DFT results

With GGA-PBEsol, we obtain for CuNiSn (P4/nmm) a density of electronic states g(E) within roughly 0.2 eV on either side of the Fermi level of 0.563 states/eV per atom, a G_VRH of 40.48 GPa, a Hill-averaged Young's modulus of 109.7 GPa, a second-order elastic constant C11 of 166.7 GPa, a second-order elastic constant C12 of 96.14 GPa and a second-order elastic constant C13 of 97.08 GPa.
With r2SCAN-L, we obtain for V₇Ru (Im3̄m) a density of electronic states g(E) within roughly 0.2 eV on either side of the Fermi level of 1.450 states/eV per atom.
With GGA-PBEsol, we obtain for TaNbMo₂ (Pmmm) (-1% biaxial strain in the (010) plane) a density of electronic states g(E) within roughly 0.2 eV on either side of the Fermi level of 0.639 states/eV per atom, a mean carrier speed at the Fermi energy of 7.096 10⁵ m/s, an E(ε) − E(0) of 3.251 meV per atom and an avg. in-plane stress (+ = tension) of -3.442 GPa.
Calculations on ZrZnPbAl (Pmmm) with optB86b-vdW yield a density of electronic states g(E) within roughly 0.2 eV on either side of the Fermi level of 0.472 states/eV per atom.
With r²SCAN, we obtain for YZrInGa (P4mm) (on the lattice of ScZrInGa) a density of electronic states g(E) within roughly 0.2 eV on either side of the Fermi level of 0.777 states/eV per atom, a free-carrier plasma energy averaged over all directions of 4.399 eV, a ħω_p,ab of 4.864 eV, an intraband plasma energy for polarisation parallel to the c axis of 3.274 eV, a directionally averaged resistivity–mean free path product of 12.52 10⁻¹⁶ Ω m² and a basal-plane ρλ of 10.15 10⁻¹⁶ Ω m².
Calculations on the tetragonal rutile vanadium(IV) oxide (100) surface (9.1 Å film) with LDA yield a density of electronic states g(E) within roughly 0.2 eV on either side of the Fermi level of 0.514 states/eV per atom, a spin polarisation near the Fermi level of 73.39 % and a largest atomic spin magnetic moment of 1.500 μB.
Calculations on TiFe2Co2Au (Imm2) (-1% biaxial strain in the (001) plane) with rev-vdW-DF2 (remark: doubtful) yield a density of electronic states g(E) within roughly 0.2 eV on either side of the Fermi level of 0.815 states/eV per atom, a spin polarisation near the Fermi level of -41.66 % and a largest atomic spin magnetic moment of 2.227 μB.
Calculations on CaRh₅ (P6/mmm) with r²SCAN yield a density of electronic states g(E) within roughly 0.2 eV on either side of the Fermi level of 1.335 states/eV per atom.
With HSE, we obtain for Ti₂TaC₃ (Immm) a density of electronic states g(E) within roughly 0.2 eV on either side of the Fermi level of 0.202 states/eV per atom.
With TPSS, we obtain for ZrIn₂Al (I4/mmm) a density of electronic states g(E) within roughly 0.2 eV on either side of the Fermi level of 0.344 states/eV per atom and a mean carrier speed at the Fermi energy of 6.318 10⁵ m/s.
Calculations on GeSc₂STe₃ (R3m) (-1% biaxial strain in the (0001) plane) with HSE yield a density of electronic states g(E) within roughly 0.2 eV on either side of the Fermi level of 0.202 states/eV per atom.
With r²SCAN, we obtain for MnSc₂O (R3m) a density of electronic states g(E) within roughly 0.2 eV on either side of the Fermi level of 0.570 states/eV per atom, a mean carrier speed at the Fermi energy of 2.844 10⁵ m/s, a spin polarisation near the Fermi level of -20.55 % and a largest atomic spin magnetic moment of 3.772 μB.
With LDA, we obtain for Ca2AuB (R3m) a density of electronic states g(E) within roughly 0.2 eV on either side of the Fermi level of 0.691 states/eV per atom, a mean carrier speed at the Fermi energy of 3.779 10⁵ m/s, a free-carrier plasma energy averaged over all directions of 3.864 eV, a ħω_p,ab of 4.457 eV, an intraband plasma energy for polarisation parallel to the c axis of 2.248 eV and a directionally averaged resistivity–mean free path product of 19.05 10⁻¹⁶ Ω m².
With HISS, we obtain for NbNiSi₃ (Cmmm) (+0.8% uniaxial strain along [001]) a density of electronic states g(E) within roughly 0.2 eV on either side of the Fermi level of 0.376 states/eV per atom, an E(ε) − E(0) of 0.646 meV per atom and a uniaxial stress σ (positive in tension) of 1.942 GPa.
With r²SCAN, we obtain for Ni₂AuIn (P4/mmm) (remark: doubtful) a density of electronic states g(E) within roughly 0.2 eV on either side of the Fermi level of 0.328 states/eV per atom and a mean carrier speed at the Fermi energy of 3.487 10⁵ m/s.
With LDA, we obtain for zirconium monosulfide (ZrS) (P6₃/mmc) a density of electronic states g(E) within roughly 0.2 eV on either side of the Fermi level of 0.390 states/eV per atom, a mean carrier speed at the Fermi energy of 4.030 10⁵ m/s and a relative total energy (P4/nmm phase taken as zero) of -131.6 meV per atom.
With WC, we obtain for HfPdCu₄ (F4̄3m) a density of electronic states g(E) within roughly 0.2 eV on either side of the Fermi level of 0.479 states/eV per atom.
Calculations on Ir₄NiSi₂ (R3̄m) (+4.5% biaxial strain in the (0001) plane, other dimensions held) with LAK yield a density of electronic states g(E) within roughly 0.2 eV on either side of the Fermi level of 0.620 states/eV per atom.
Calculations on BaPtBiO₆ (P312) (+1% uniaxial strain along [11-20]) with AM05 yield a density of electronic states g(E) within roughly 0.2 eV on either side of the Fermi level of 0.866 states/eV per atom.
Calculations on Mo₄C (I4₁/amd) with r²SCAN yield a density of electronic states g(E) within roughly 0.2 eV on either side of the Fermi level of 0.699 states/eV per atom.
With HSE12, we obtain for Ge4Si3C (Pm) a density of electronic states g(E) within roughly 0.2 eV on either side of the Fermi level of 0.037 states/eV per atom.
Calculations on Ta₂CN (P4/mmm) with GGA-PBEsol yield a density of electronic states g(E) within roughly 0.2 eV on either side of the Fermi level of 0.366 states/eV per atom, a mean carrier speed at the Fermi energy of 9.652 10⁵ m/s and a relative total energy (P3m1 phase taken as zero) of -492.7 meV per atom.
Calculations on Nb₃Rh (Fm3̄m) with GGA-PBEsol yield a density of electronic states g(E) within roughly 0.2 eV on either side of the Fermi level of 0.655 states/eV per atom, a mean carrier speed at the Fermi energy of 3.765 10⁵ m/s, a free-carrier plasma energy averaged over all directions of 4.457 eV and a directionally averaged resistivity–mean free path product of 12.18 10⁻¹⁶ Ω m².
With HSE, we obtain for TiAl2 (Cmmm) a density of electronic states g(E) within roughly 0.2 eV on either side of the Fermi level of 0.301 states/eV per atom.